First-principles data

When tantalum trialuminide (space group P4/mmm, tetragonal) is calculated with PET-OMAD-S (machine-learned potential), the unit-cell volume (Z = 1) is 65.30 Å³. We ran r2SCAN+rVV10 on AlSbO4 (space group Pnc2) and found that its volume of the unit cell (12 atoms) is 120.1 Å³. When Au1 Cu2 La1 (space group Cmcm, orthorhombic) is calculated with PET-OMat-S (machine-learned potential), the volume of the conventional unit cell (16 atoms) is 326.2 Å³. When Mn2 Ni3 Zn1 (space group P4/mmm, tetragonal) is calculated with r²SCAN, the unit cell volume is 72.72 Å³ and the number of formula units Z is 1. When Cu1 In1 Se3 Zr1 (space group P2$_{1}$/m, monoclinic) is calculated with r2SCAN0, the unit cell volume (Z = 2) is 296.0 Å³. When Au1 Bi3 Ni1 (space group P2$_{1}$/m, monoclinic) is calculated with PBEsol, the cell volume V (10 atoms) is 240.3 Å³ and the volume per atom is 24.03 Å³. We ran PET-OMat-S (machine-learned potential) on ordered In$_{0.75}$Ga$_{0.25}$N (space group R$\bar{3}$m, rhombohedral) and found that its volume of the conventional unit cell (hexagonal axes, 24 atoms) is 293.7 Å³. When PtCu (space group I41/amd) is calculated with EAM (force field), the cell volume V is 102.5 Å³ and the number of atoms in the cell is 8. When Ca1 N2 Sn1 (space group R$\bar{3}$m, rhombohedral) is calculated with PBEsol, the unit cell volume (hexagonal axes) is 225.0 Å³ and the number of atoms in the cell is 12. We ran r²SCAN on Ag1 F6 Pt1 Tl1 (space group P312, trigonal) and found that its unit cell volume is 165.6 Å³ and its number of atoms in the cell is 9. When In5 Ni2 Sn1 Sr2 (space group C2, monoclinic) is calculated with r2SCAN+rVV10, the cell volume is 479.4 Å³, the number of atoms in the cell is 20 and the volume per atom is 23.97 Å³. We ran MACE-MPA-0 (machine-learned potential) on L12 Pt3In (space group Pm-3m) and found that its unit cell volume (4 atoms) is 66.74 Å³. When Hf1 O1 S1 Ti1 (space group R3m, rhombohedral) is calculated with r²SCAN, the unit-cell volume (hexagonal axes, Z = 3) is 159.4 Å³. When ScMnBe (space group P4122) is calculated with r²SCAN, the volume of the conventional unit cell (12 atoms) is 179.5 Å³. When Nb5P6 (space group P63/mcm) is calculated with PET-OMat-S (machine-learned potential), the volume of the conventional unit cell is 378.7 Å³, the number of formula units Z is 2 and the volume per atom is 17.21 Å³. We ran Stillinger-Weber (force field) on ordered ZnS$_{0.625}$Se$_{0.375}$ (space group P3m1, trigonal) and found that its unit-cell volume is 335.4 Å³ and its number of atoms in the cell is 16.